formula & symmetry & method & small-sphere absorption in water over the 400–700 nm range [μm²/μm³] & small-sphere absorption in water over the 700–1350 nm range [μm²/μm³] \\
\hline
trigonal AgZnIn & P3m1, #156 & r2SCAN & 6.4 & 2.0 \\
CaNi & Cmcm & r2SCAN & 18 & 7.0 \\
Ti2CrIn & P4/mmm & r2SCAN & 8.9 & 3.8 \\
trigonal La3MgGa2 & P-3m1, #164 & r2SCAN & 15 & 3.9 \\
MgGa4Al & C2/m & r2SCAN & 4.7 & 1.3 \\
CaAg8Bi3 & P3m1 & r2SCAN & 14 & 4.4 \\
In3Te2Se & I4/mmm & r2SCAN+rVV10 & 8.9 & 18 \\
Ti4Ir7Si6 & Im-3m & r2SCAN & 8.4 & 2.3 \\
monoclinic Ca3Al3P & P21/m, #11 & r2SCAN & 15 & 5.7 \\
hexagonal BaPt2In9 & P6/mmm, #191 & r2SCAN & 13 & 2.9 \\
BaMg3Au & P21/m & r2SCAN & 22 & 4.3 \\
tetragonal HfNb3Mn4 & P4/mmm, #123 & r2SCAN & 7.0 & 2.9 \\
orthorhombic NaIrIn3 & Cmmm, #65 & r2SCAN & 16 & 6.2 \\
tetragonal LaPtCuIn2 & P4/nmm, #129 & r2SCAN & 25 & 5.9 \\
orthorhombic Y3ScTe4 & Cmmm, #65 & r2SCAN+rVV10 & 27 & 16 \\
tetragonal TaSe4 & P4/mcc, #124 & r2SCAN & 8.6 & 7.2 \\
monoclinic Hf2Ni7 & C2/m, #12 & r2SCAN & 15 & 3.8 \\
TcAuAl2 & P4/mmm & r2SCAN & 16 & 7.8 \\
tetragonal La2TaIr4Ge3 & P-4m2, #115 & r2SCAN & 11 & 5.7 \\
orthorhombic La4P3Cl & Cmmm, #65 & r2SCAN+rVV10 & 11 & 20 \\
tetragonal Ca3Zn2 & P42/mnm, #136 & r2SCAN & 43 & 4.2 \\
Sc3Ni4B4C3 & I4/mmm & r2SCAN & 16 & 5.8 \\
monoclinic Os4Al13 & C2/m, #12 & r2SCAN & 8.1 & 6.9 \\
tetragonal Sr2HfPt4Ga3 & P-4m2, #115 & r2SCAN & 22 & 5.8 \\
tetragonal La3Pd12Sn & P4/mmm, #123 & r2SCAN & 12 & 5.2 \\
tetragonal TaNbRhAu & P4mm, #99 & r2SCAN & 9.3 & 4.4 \\
rhombohedral Y8P3SeS4 & R-3m, #166 & r2SCAN & 23 & 21 \\
orthorhombic BaPdP2 & Amm2, #38 & r2SCAN+rVV10 & 13 & 12 \\
tetragonal Ti2PdPt9 & P4/mmm, #123 & r2SCAN & 8.6 & 2.9 \\
orthorhombic In2Sn3Bi2 & Pnnm, #58 & r2SCAN+rVV10 & 6.2 & 1.4 \\
orthorhombic MgGa2Al & Pnma, #62 & r2SCAN & 5.3 & 2.0 \\
orthorhombic MgScHf2N4 & Imma, #74 & r2SCAN & 4.3 & 35 \\